{"formula": "U2K2O7", "sg": "P21/c, monoclinic", "xc": "r2SCAN with spin–orbit coupling", "number density of carriers of each sign without doping at 900 K [per cm³]": 3.8e+16}
{"formula": "Rh(111) on HfO2(−111) (baddeleyite structure)", "xc": "r2SCAN+rVV10", "remark": "this method failed a lab check: a work of adhesion's change between two substrates", "interfacial work of separation [J/m²]": 1.47, "work of adhesion (capped at twice the metal surface energy) [J/m²]": 1.47, "θc [deg]": 117}
{"formula": "AsSeS", "sg": "C2/m, monoclinic", "xc": "optB86b-vdW", "mass density [g/cm³]": 4.59, "decomposition energy ΔEd (compound minus competing phases) [meV per atom]": 78}
{"formula": "Sc2CF2", "sg": "P-3m1, trigonal", "xc": "r2SCAN+rVV10", "largest phonon frequency in the Brillouin zone [cm-1]": 704, "frequency of the highest longitudinal optical (LO) mode at the Γ point [cm-1]": 704, "phonon band center [cm-1]": 331, "first-moment Debye temperature [K]": 634, "widest phononic band gap [cm-1]": 0, "E_ZPE [meV per atom]": 61.5}
{"formula": "CrV2S6", "sg": "C2/m, monoclinic", "case": "2D sheet, N = 2 layers", "xc": "rVV10", "cleavage energy Ecl [J/m²]": 0.47}
{"formula": "B3N2P", "sg": "C222, orthorhombic", "xc": "PBEsol", "atomic volume [Å3/atom]": 7.7}
{"formula": "Zn2TeF8", "sg": "C2/m", "xc": "r2SCAN shifted to the HSE06 gap", "refractive index n for 589 nm light polarised almost normal to the a–b plane": 1.70, "refractive index nb at 589 nm": 1.73, "index of refraction at 9° to the a-axis for a wavelength of 589 nm": 1.74}
{"formula": "P21/m Pt6Si5(001) on I-42m Zr3GeO8(101)", "xc": "r2SCAN+rVV10", "shortest interatomic distance across the interface [Å]": 1.66, "interfacial dipole energy [eV]": 1.88}
{"formula": "Sc2B2S", "sg": "P-6m2", "case": "(20-23) surface", "xc": "r²SCAN", "surface energy per unit area [J/m²]": 1.62}
{"formula": "ZnFe2La6", "sg": "Immm, orthorhombic", "xc": "r²SCAN", "Bader volume averaged over La sites [Å3]": 30.1, "Bader volume averaged over Fe sites [Å3]": 24.4, "Bader volume averaged over Zn sites [Å3]": 34.5}
{"formula": "Fm-3m lithium iodide (100) on Fm-3m lanthanum nitride (100)", "xc": "r2SCAN+rVV10 with HSE06 band edges", "valence band lineup (LiI measured from LaN) [eV]": -2.47, "conduction band lineup (LiI measured from LaN) [eV]": 1.85}
{"formula": "TiLiSi2O6 clinopyroxene", "sg": "C2/c, monoclinic", "xc": "HSE06", "theoretical band gap [eV]": 2.91}
{"formula": "HfTa2W3", "sg": "Cmm2", "xc": "r2SCAN+SOC", "average DOS within approximately ±0.2 eV of the Fermi level [states/eV per atom]": 0.857}
{"formula": "Cs2Zn3ScF12", "sg": "R-3m", "xc": "r²SCAN", "plasma energy [eV]": 1.34, "root-mean-square Fermi velocity [×10⁵ m/s]": 2.37, "ρ0λ product [×10⁻¹⁶ Ω m²]": 65.6, "plasma frequency along the direction where it is lowest [eV]": 0.10, "plasma frequency along the direction where it is highest [eV]": 1.64, "product of resistivity and electron mean free path along the most favourable axis [×10⁻¹⁶ Ω m²]": 43.8}
{"formula": "Zn2Ge", "sg": "Fm-3m, cubic", "xc": "r²SCAN", "remark": "metallic, and in good metals electrons carry most of the heat", "B/G": 3.16, "compressional wave velocity [km/s]": 4.07, "shear wave velocity [km/s]": 1.92, "mean sound velocity vm [km/s]": 2.16, "Debye temp. [K]": 247, "minimal lattice thermal conductivity (k_min) [W/(m K)]": 0.65}
{"formula": "MnHg2RbBr8", "sg": "P-1, triclinic", "xc": "r2SCAN+U+rVV10", "formation energy per atom [eV per atom]": -0.89}
{"formula": "P63mc aluminum nitride (10-10)/C2/c gadolinium niobate (110) interface, lattice match 2", "xc": "r2SCAN+rVV10", "interfacial work of separation [J/m²]": 1.96, "shortest interatomic distance across the interface [Å]": 1.77, "interfacial dipole energy [eV]": 1.92}
{"formula": "Mn2Hf3Si3", "sg": "Cmcm, orthorhombic", "xc": "r²SCAN", "shear modulus μ [GPa]": 90.4, "E [GPa]": 222, "Poisson ratio (ν)": 0.23, "mass density [g/cm³]": 9.48, "bulk modulus [GPa]": 135, "universal anisotropy": 0.71}
{"formula": "Sr3Zn3Ga", "sg": "C2/m", "xc": "r²SCAN", "Bader partial charge averaged over Sr sites [e]": 1.26, "Bader partial charge averaged over Zn sites [e]": -0.96, "Bader partial charge averaged over Ga sites [e]": -0.90}
{"formula": "NpI3Cl", "sg": "Cmcm, orthorhombic", "xc": "r2SCAN+rVV10", "electron density-of-states effective mass [m_0]": 16, "effective density of states for electrons at T = 300 K [per cm³]": 1.6e+21, "energy separation to the next conduction band of the same spin [eV]": 0.00, "mh [m_0]": 2.8, "effective hole mass for density of states calculations [m_0]": 4.4, "effective DOS Nv (T = 300 K) [per cm³]": 2.3e+20}
{"formula": "Fe2Na2OSe2", "sg": "I4/mmm, tetragonal", "xc": "r²SCAN", "ab-plane hole mass [m_0]": 3.7}
{"formula": "C substituting for Si at the type-A NiSi2(111)/Si(111) interface", "case": "1.95×10¹⁴ cm⁻²", "xc": "r²SCAN", "remark": "another sort of site lies lower; a lone dopant may differ; an idealized interface; this method failed its lab check", "dopant energy on the Si sublattice deep inside NiSi2, relative to the primary interface site [eV]": 2.28}
{"formula": "Nb2Ta2CN", "sg": "P3m1, trigonal", "case": "(0001) biaxial strain, ε∥ = +2%, ε⊥ = 0", "xc": "r2SCAN+SOC", "average DOS within approximately ±0.2 eV of the Fermi level [states/eV per atom]": 0.388, "total energy per atom referenced to zero strain [meV per atom]": 19.08, "half-trace of the in-plane stress tensor (compression negative) [GPa]": 10.74}
{"formula": "SnMoO4", "sg": "I41md", "case": "neutral O vacancy, site 8b at 0 0.19 0.25, O-rich", "xc": "r²SCAN", "defect formation energy without geometry optimisation [eV]": 4.83, "change in total magnetic moment [Bohr magnetons]": 0.0}
{"formula": "NaRhBi", "sg": "P4/nmm", "xc": "r²SCAN", "wavelength at the reflectance minimum [nm]": 480, "dip reflectance [%]": 36}
{"formula": "Zr5S8", "sg": "R-3m", "xc": "r²SCAN", "absorption cross section per particle volume (C_abs/V) for a small sphere immersed in water, 400 to 700 nm [μm²/μm³]": 16, "absorption cross section per particle volume (C_abs/V) for a small sphere immersed in water, 700 to 1350 nm [μm²/μm³]": 17}
{"formula": "GaLiCl4", "sg": "P21/c, monoclinic", "xc": "r²SCAN", "static k value": 5.8}
{"formula": "bridgmanite (MgSiO3)", "sg": "Pnma, orthorhombic", "xc": "r²SCAN", "stiffness matrix element C11 [GPa]": 545, "stiffness matrix element C12 [GPa]": 150, "stiffness matrix element C13 [GPa]": 126, "stiffness matrix element C22 [GPa]": 463, "stiffness matrix element C23 [GPa]": 137, "stiffness matrix element C33 [GPa]": 484}
{"formula": "Ru7Ti4As6", "sg": "Im-3m, cubic", "xc": "r²SCAN", "formation energy per atom [eV per atom]": -0.58}
{"formula": "Zn5Ti4Sc", "sg": "P4/mmm, tetragonal", "xc": "r²SCAN", "3d orbital population per Sc atom (occupied states)": 2.2, "normalized first moment of the occupied Sc 3d projected density of states about EF [eV]": -1.65, "3d orbital population per Ti atom (occupied states)": 3.2, "normalized first moment of the occupied Ti 3d projected density of states about EF [eV]": -1.57, "3d orbital population per Zn atom (occupied states)": 9.9, "normalized first moment of the occupied Zn 3d projected density of states about EF [eV]": -7.40}
{"formula": "InCl4", "sg": "C2/m, monoclinic", "xc": "r2SCAN+rVV10 shifted to the HSE06 gap", "zero-frequency electronic refractive index": 1.68, "high-frequency relative permittivity": 2.84, "n(589 nm)": 1.71, "birefringence Δn at long wavelengths": 0.087, "birefringence value (Δn) at λ = 589 nm": 0.091, "Vd": 40}
{"formula": "wurtzite GaN", "sg": "P63mc, hexagonal", "case": "-2.4% uniaxial deformation along [1-100]", "experiment": "unstrained GaN (2H, P63mc): band gap 3.44 eV (direct)", "xc": "HSE06", "theoretical Eg (direct) [eV]": 3.143}